Electrons in SrNbO2N (space group Ima2) was studied in r2SCAN+SOC, where its Seebeck coefficient at room temperature and a carrier concentration of 1e+18 cm⁻³ equals -430 uV/K, its Seebeck coefficient at room temperature and a carrier concentration of 1e+19 cm⁻³ equals -238 uV/K, its Seebeck coefficient at room temperature and a carrier concentration of 1e+20 cm⁻³ equals -88 uV/K and its Seebeck coefficient at room temperature and a carrier concentration of 1e+21 cm⁻³ equals -54 uV/K.